First-principles data

| crystal | symmetry | functional | result |
|---|---|---|---|
| PdTlCl6 | C2/m, monoclinic | r2SCAN+rVV10 | unit cell volume 390.7 Å³; number of atoms in the cell 16 |
| Cu3SbTeS3 | Cm, monoclinic | PET-OMat-S (machine-learned potential) | unit cell volume 348.0 Å³; number of formula units Z 2 |
| rock-salt zinc oxide | Fm-3m, cubic | PET-OMat-S (machine-learned potential) | unit cell volume (Z = 4) 81.77 Å³ |
| Ca4GeTe5 | I4, tetragonal | r²SCAN | unit cell volume (20 atoms) 635.4 Å³; volume per atom 31.77 Å³ |
| Ba3CaS4 | P4/mmm | PBEsol | unit cell volume 237.8 Å³; number of atoms in the cell 8; volume per atom 29.73 Å³ |
| calcium chromate | I41/amd, tetragonal | PET-OMAD-S (machine-learned potential) | unit cell volume (Z = 4) 323.4 Å³ |
| TaTlS3 | Pnma, orthorhombic | PET-OMat-S (machine-learned potential) | unit cell volume 492.3 Å³; number of atoms in the cell 20 |
| ZrTiCN | R3m, rhombohedral | MACE-MPA-0 (machine-learned potential) | unit cell volume (hexagonal axes, 12 atoms) 135.3 Å³ |
| Tl2PdCl6 | Fm-3m, cubic | PBEsol | unit cell volume 901.6 Å³; number of atoms in the cell 36 |
| AlPtV | F-43m, cubic | r²SCAN | unit cell volume (12 atoms) 200.6 Å³; volume per atom 16.72 Å³ |
| CuAg2Co5 | P3m1, trigonal | PET-OMat-S (machine-learned potential) | unit cell volume 102.7 Å³; number of formula units Z 1 |
| CuNiGe | Amm2, orthorhombic | r²SCAN | unit cell volume 167.1 Å³; number of formula units Z 4 |